When Cd6STeSe4 (C2/m) is calculated with PET-MAD-S 1.6 (machine-learned potential), the cell volume (Z = 2) is 560.5 Å³.
We ran r²SCAN on ZrGeO4 (Cmmm) and found that its volume of the conventional unit cell (12 atoms) is 133.8 Å³.